Compound, Space group, Method, Result
Ga3Cu12Ni, Im-3m, r²SCAN, unit cell volume (Z = 2) 380.2 Å³
MoAl4, Im-3m, r²SCAN, cell volume (10 atoms) 203.0 Å³